Simulation summary

GaTi6Sb2 (#189) by DFT (r2SCAN) -> elastic constant (C11) 216 GPa, elastic constant (C12) 92.1 GPa, elastic constant (C13) 89.6 GPa, elastic constant (C33) 139 GPa, elastic constant (C44) 68.6 GPa
C18H26N2O20Yb2 (#2) by r2SCAN+rVV10 -> elastic constant (C45) -5.4 GPa, elastic constant (C46) 2.8 GPa, elastic constant (C56) -3.4 GPa
In2PtSr8 (#12) by DFT (r2SCAN) -> elastic constant (C44) 14.2 GPa, elastic constant (C55) 8.0 GPa, elastic constant (C66) 15.8 GPa, elastic constant (C15) -3.8 GPa, elastic constant (C25) 2.1 GPa, elastic constant (C35) -3.1 GPa
Ni5Sc (#216) by DFT (r2SCAN) -> elastic constant (C11) 276 GPa, elastic constant (C12) 124 GPa, elastic constant (C44) 95.0 GPa